Calculated properties

* Mn1 O6 Sb1 Zn2 (space group P21/m): r²SCAN+U magnetic moment 0.00 μB per formula unit
* Cl3 Tl1 (space group Cmcm): r²SCAN+rVV10 magnetic moment 0.00 μB per formula unit